Formula; Symmetry; System; Functional; Remark; Result
α-quartz O2Si; P3221, trigonal; C_O-Mg_Si pair; PBE0; "C_O–Mg_Si(+2) has rearranged away from the named sites; C_O–Mg_Si(+2) may not be converged; the host may rearrange around Mg_Si(0)"; binding energy Eb for C_O^{+2} + Mg_Si^{0} → (C_O–Mg_Si)^{+2} (energy cost of separating the pair) 8.68 eV
InP; -; Si_In-Si_In pair; HSE06 hybrid DFT; -; "binding energy Eb for p-type limit, EF = Ev (energy cost of separating the pair) -0.41 eV; binding energy Eb for EF = Ev + Eg/2 (energy cost of separating the pair) -0.41 eV; binding energy Eb for n-type limit, EF = Ec (energy cost of separating the pair) -0.41 eV; binding energy Eb for neutral defects (energy cost of separating the pair) -0.41 eV"
bixbyite In2O3; -; Hf_In-Ti_In pair; PBE0; -; binding energy Eb for Hf_In^{+1} + Ti_In^{+1} → (Hf_In–Ti_In)^{+2} (energy cost of separating the pair) -0.24 eV
monoclinic HfO2; P21/c, monoclinic; Sr_Hf-Sr_Hf pair; PBE0; "the host may rearrange around Sr_Hf–Sr_Hf(-2); the host may rearrange around Sr_Hf(0)"; binding energy Eb for Sr_Hf^{-2} + Sr_Hf^{0} → (Sr_Hf–Sr_Hf)^{-2} (energy cost of separating the pair) 1.25 eV
OZn; -; S_O-Zn_i pair; r2SCAN meta-GGA; -; binding energy Eb for S_O^{0} + Zn_i^{+2} → (S_O–Zn_i)^{+2} (energy cost of separating the pair) 0.19 eV
AlN; -; Ca_Al-Y_Al pair; HSE06 hybrid DFT; -; "binding energy Eb for p-type limit, EF = Ev (energy cost of separating the pair) -0.08 eV; binding energy Eb for EF = Ev + Eg/2 (energy cost of separating the pair) -0.10 eV; binding energy Eb for n-type limit, EF = Ec (energy cost of separating the pair) -0.10 eV; binding energy Eb for neutral defects (energy cost of separating the pair) -0.05 eV"
monoclinic ZrO2; P21/c; F on O's site next to interstitial F; HSE06 hybrid DFT; "F_O–F_i(+2) can rearrange into a lower defect; F_O–F_i can rearrange into a lower defect; F_i(+1) can rearrange into a lower defect; F_i can rearrange into a lower defect"; binding energy Eb for Fermi level at the host's own trapped hole's level (energy cost of separating the pair) -0.04 eV
α-Al2O3; R-3c; La on Al's site next to a vacancy of Al; PBE0; "La_Al–v_Al(+2) can rearrange into a lower defect; the host may rearrange around La_Al–v_Al(+2); La_Al–v_Al can rearrange into a lower defect; the host may rearrange around v_Al(+1); v_Al can rearrange into a lower defect"; binding energy Eb for La_Al^{+1} + V_Al^{+1} → (La_Al–V_Al)^{+2} (energy cost of separating the pair) 1.72 eV
Si; -; B_Si-S_Si pair; HSE06 hybrid DFT; -; "binding energy Eb for B_Si^{-1} + S_Si^{+2} → (B_Si–S_Si)^{+1} (energy cost of separating the pair) 0.70 eV; binding energy Eb for B_Si^{-1} + S_Si^{+1} → (B_Si–S_Si)^{0} (energy cost of separating the pair) 0.39 eV"
diamond-cubic Ge; Fd-3m; S on Ge's site next to interstitial H; HSE06 hybrid DFT; -; binding energy Eb for S_Ge^{0} + H_i^{+1} → (S_Ge–H_i)^{+1} (energy cost of separating the pair) 1.79 eV
rutile O2Ti; -; Nb_Ti-V_O pair; HSE06 hybrid DFT; sensitive to the host's soft mode; binding energy Eb for Nb_Ti^{0} + V_O^{0} → (Nb_Ti–V_O)^{0} (energy cost of separating the pair) -0.31 eV
rhombohedral AlLaO3; -; Hf_Al-N_O pair; PBE0; "Hf_Al–N_O(+4) has rearranged away from the named sites; Hf_Al–N_O(+4) may not be converged"; binding energy Eb for Hf_Al^{+1} + N_O^{+3} → (Hf_Al–N_O)^{+4} (energy cost of separating the pair) -0.63 eV
monoclinic GaInO4Zn; P2/m, monoclinic; Al_Ga-Si_Ga pair, chemically ordered alloy; HSE06 hybrid DFT; -; "binding energy Eb for p-type limit, EF = Ev (energy cost of separating the pair) 0.04 eV; binding energy Eb for EF = Ev + Eg/2 (energy cost of separating the pair) 0.04 eV; binding energy Eb for n-type limit, EF = Ec (energy cost of separating the pair) 0.04 eV; binding energy Eb for neutral defects (energy cost of separating the pair) 0.04 eV"
SeZn; -; Li_Zn-Li_Zn pair; HSE06 hybrid DFT; -; "binding energy Eb for p-type limit, EF = Ev (energy cost of separating the pair) 0.60 eV; binding energy Eb for EF = Ev + Eg/2 (energy cost of separating the pair) -0.43 eV; binding energy Eb for n-type limit, EF = Ec (energy cost of separating the pair) -0.43 eV; binding energy Eb for neutral defects (energy cost of separating the pair) 0.60 eV"
zinc-blende GaSb; F-43m; Be on Ga's site next to a vacancy of Sb; r2SCAN meta-GGA; "the host may rearrange around Be_Ga–v_Sb(-2); v_Sb(-1) can rearrange into a lower defect; v_Sb can rearrange into a lower defect"; binding energy Eb for Be_Ga^{-1} + V_Sb^{-1} → (Be_Ga–V_Sb)^{-2} (energy cost of separating the pair) 0.11 eV
c-BN; -; Be_B-V_B pair; HSE06 hybrid DFT; Be_B–v_B can rearrange into a lower defect; "binding energy Eb for Be_B^{-1} + V_B^{+1} → (Be_B–V_B)^{0} (energy cost of separating the pair) 0.64 eV; binding energy Eb for Be_B^{-1} + V_B^{0} → (Be_B–V_B)^{-1} (energy cost of separating the pair) -0.09 eV; binding energy Eb for Be_B^{-1} + V_B^{-1} → (Be_B–V_B)^{-2} (energy cost of separating the pair) -0.58 eV"
hafnon (HfO4Si); -; F_O-P_Si pair; HSE06 hybrid DFT; -; "binding energy Eb for p-type limit, EF = Ev (energy cost of separating the pair) -1.22 eV; binding energy Eb for EF = Ev + Eg/2 (energy cost of separating the pair) -1.22 eV; binding energy Eb for neutral defects (energy cost of separating the pair) 4.01 eV"
monoclinic Ga2O3; -; N_O-S_O pair; r2SCAN meta-GGA; -; "binding energy Eb for N_O^{+1} + S_O^{+2} → (N_O–S_O)^{+3} (energy cost of separating the pair) 1.28 eV; binding energy Eb for N_O^{+1} + S_O^{0} → (N_O–S_O)^{+1} (energy cost of separating the pair) 1.86 eV; binding energy Eb for N_O^{-1} + S_O^{0} → (N_O–S_O)^{-1} (energy cost of separating the pair) 0.04 eV"
zinc-blende GaP; F-43m; O on P's site next to Zn on Ga's site; HSE06 hybrid DFT; -; "binding energy Eb for O_P^{+1} + Zn_Ga^{-1} → (O_P–Zn_Ga)^{0} (energy cost of separating the pair) 0.91 eV; binding energy Eb for O_P^{-1} + Zn_Ga^{-1} → (O_P–Zn_Ga)^{-2} (energy cost of separating the pair) -0.16 eV"
wurtzite GaN; P63mc; B on Ga's site next to F on N's site; HSE06 hybrid DFT; -; "binding energy Eb for p-type limit, EF = Ev (energy cost of separating the pair) 1.15 eV; binding energy Eb for EF = Ev + Eg/2 (energy cost of separating the pair) 1.20 eV; binding energy Eb for n-type limit, EF = Ec (energy cost of separating the pair) 1.17 eV; binding energy Eb for neutral defects (energy cost of separating the pair) 1.17 eV"
sphalerite (SZn); -; Na_Zn-Na_Zn pair; r2SCAN meta-GGA; -; binding energy Eb for Na_Zn^{-1} + Na_Zn^{-1} → (Na_Zn–Na_Zn)^{-2} (energy cost of separating the pair) -0.49 eV
β-N4Si3; -; P_Si-O_i pair; HSE06 hybrid DFT; "the host may rearrange around P_Si–O_i(-3); the host may rearrange around O_i(-2)"; binding energy Eb for P_Si^{-1} + O_i^{-2} → (P_Si–O_i)^{-3} (energy cost of separating the pair) 0.16 eV
zinc-blende GeSi; -; Sn_Ge-H_i pair, chemically ordered alloy; HSE06 hybrid DFT; "Sn_Ge–H_i(+1) can rearrange into a lower defect; Sn_Ge(0) can rearrange into a lower defect"; binding energy Eb for Sn_Ge^{0} + H_i^{+1} → (Sn_Ge–H_i)^{+1} (energy cost of separating the pair) 0.02 eV
2H-MoS2; P63/mmc, hexagonal; C_S-Ta_Mo pair; HSE06 hybrid DFT; -; "binding energy Eb for p-type limit, EF = Ev (energy cost of separating the pair) -0.18 eV; binding energy Eb for EF = Ev + Eg/2 (energy cost of separating the pair) -0.27 eV; binding energy Eb for n-type limit, EF = Ec (energy cost of separating the pair) -0.77 eV; binding energy Eb for neutral defects (energy cost of separating the pair) -0.18 eV"